At the r2SCAN+rVV10 level, Sr2GeAs2 (#14) shows an EFG V_zz (Ge) of 10.6 ×10²¹ V/m², an EFG asymmetry parameter η at the Ge site of 0.63, a Ge NQCC (absolute value) of 50.3 MHz and a highest Ge NQR frequency of 8.10 MHz.

At the r2SCAN level, Mg2GaPN4 (Pmn21) shows an EFG V_zz (Mg) of -1.40 ×10²¹ V/m², an EFG asymmetry parameter η at the Mg site of 0.35, a Mg NQCC (absolute value) of 6.72 MHz, a highest Mg NQR frequency of 1.97 MHz, an EFG V_zz (Ga) of -3.30 ×10²¹ V/m² and an EFG asymmetry parameter η at the Ga site of 0.99.